Task: estimate the r2SCAN result for tetragonal Ag2 Ca1 Pd4 [#139].
Answer: reflectance at 450 nm 44 %, reflectance at 550 nm 48 %, reflectance at 633 nm 50 % and reflectance at 650 nm 50 %

Task: estimate the r2SCAN result for Ca2RhIrSn4 [Amm2].
Answer: reflectance at 450 nm 45 %, reflectance at 550 nm 44 %, reflectance at 633 nm 45 % and reflectance at 650 nm 45 %

Q: What does r2SCAN give for tetragonal In5 Mg2 [#127]?
A: The reflectance at 450 nm is 82 %, the reflectance at 550 nm is 88 %, the reflectance at 633 nm is 87 % and the reflectance at 650 nm is 87 %.

Q: What does r2SCAN give for Y3Pd12Sn [P4/mmm]?
A: The reflectance at 450 nm is 57 %, the reflectance at 550 nm is 51 %, the reflectance at 633 nm is 50 % and the reflectance at 650 nm is 51 %.

Task: estimate the r2SCAN result for tetragonal Ga2 Ru2 Y1 [#139].
Answer: reflectance at 450 nm 56 %, reflectance at 550 nm 59 %, reflectance at 633 nm 58 % and reflectance at 650 nm 58 %

Task: estimate the r2SCAN result for orthorhombic O1 Pt1 Y3 [#63].
Answer: reflectance at 450 nm 35 %, reflectance at 550 nm 49 %, reflectance at 633 nm 50 % and reflectance at 650 nm 51 %

Q: What does r2SCAN give for monoclinic Ag1 Ru1 Y3 [#12]?
A: The reflectance at 450 nm is 50 %, the reflectance at 550 nm is 49 %, the reflectance at 633 nm is 50 % and the reflectance at 650 nm is 51 %.

Task: estimate the r2SCAN result for Lu2Ni12P7 [P-6].
Answer: reflectance at 450 nm 40 %, reflectance at 550 nm 46 %, reflectance at 633 nm 49 % and reflectance at 650 nm 49 %

Q: What does r2SCAN give for orthorhombic Cu4 Ge2 La1 [#65]?
A: The reflectance at 450 nm is 47 %, the reflectance at 550 nm is 53 %, the reflectance at 633 nm is 54 % and the reflectance at 650 nm is 55 %.

Task: estimate the r2SCAN result for hexagonal Cu5 Ga1 [#189].
Answer: reflectance at 450 nm 59 %, reflectance at 550 nm 75 %, reflectance at 633 nm 84 % and reflectance at 650 nm 85 %

Task: estimate the r2SCAN result for CaIn2 [Imma].
Answer: reflectance at 450 nm 66 %, reflectance at 550 nm 61 %, reflectance at 633 nm 60 % and reflectance at 650 nm 59 %

Task: estimate the r2SCAN result for orthorhombic C3 Ta2 Ti1 [#71].
Answer: reflectance at 450 nm 31 %, reflectance at 550 nm 32 %, reflectance at 633 nm 43 % and reflectance at 650 nm 45 %

Task: estimate the r2SCAN result for orthorhombic Ca1 Li1 Si2 [#62].
Answer: reflectance at 450 nm 37 %, reflectance at 550 nm 37 %, reflectance at 633 nm 32 % and reflectance at 650 nm 32 %

Q: What does r2SCAN give for rhombohedral F1 La2 N1 [#166]?
A: The reflectance at 450 nm is 15 %, the reflectance at 550 nm is 63 %, the reflectance at 633 nm is 68 % and the reflectance at 650 nm is 69 %.

Task: estimate the r2SCAN result for Ru4AgGa5 [P4/mmm].
Answer: reflectance at 450 nm 38 %, reflectance at 550 nm 44 %, reflectance at 633 nm 46 % and reflectance at 650 nm 45 %

Q: What does r2SCAN give for rhombohedral In2 Pd2 Sc1 [#166]?
A: The reflectance at 450 nm is 43 %, the reflectance at 550 nm is 53 %, the reflectance at 633 nm is 56 % and the reflectance at 650 nm is 57 %.

Q: What does r2SCAN give for CaMg2Ga6 [P6/mmm]?
A: The reflectance at 450 nm is 76 %, the reflectance at 550 nm is 76 %, the reflectance at 633 nm is 73 % and the reflectance at 650 nm is 72 %.

Task: estimate the r2SCAN result for tetragonal Pd6 Y1 Zr1 [#123].
Answer: reflectance at 450 nm 62 %, reflectance at 550 nm 61 %, reflectance at 633 nm 57 % and reflectance at 650 nm 56 %

Task: estimate the r2SCAN result for rhombohedral Ag2 Al7 Ca1 Sr2 [#166].
Answer: reflectance at 450 nm 58 %, reflectance at 550 nm 58 %, reflectance at 633 nm 62 % and reflectance at 650 nm 63 %

Task: estimate the r2SCAN result for orthorhombic As4 Ni6 P2 Sr3 [#71].
Answer: reflectance at 450 nm 35 %, reflectance at 550 nm 45 %, reflectance at 633 nm 51 % and reflectance at 650 nm 52 %

Task: estimate the r2SCAN result for tetragonal Fe1 Ir1 Mn2 [#119].
Answer: reflectance at 450 nm 55 %, reflectance at 550 nm 59 %, reflectance at 633 nm 57 % and reflectance at 650 nm 58 %

Task: estimate the r2SCAN result for D022 TaAl3 [#139].
Answer: reflectance at 450 nm 56 %, reflectance at 550 nm 52 %, reflectance at 633 nm 54 % and reflectance at 650 nm 55 %

Task: estimate the r2SCAN result for hexagonal Ca3 Ge1 In3 Pd2 [#189].
Answer: reflectance at 450 nm 56 %, reflectance at 550 nm 58 %, reflectance at 633 nm 54 % and reflectance at 650 nm 55 %

Task: estimate the r2SCAN result for tetragonal Cu1 Mg3 Pt4 [#123].
Answer: reflectance at 450 nm 56 %, reflectance at 550 nm 58 %, reflectance at 633 nm 58 % and reflectance at 650 nm 58 %